DFT results

formula  space group  theory  abs. cross section per particle volume (small sphere in water, 400–700 nm) [μm²/μm³]  abs. cross section per particle volume (small sphere in water, 700–1350 nm) [μm²/μm³]
Rh6ULi5  Cmmm  DFT (r2SCAN)  13  4.6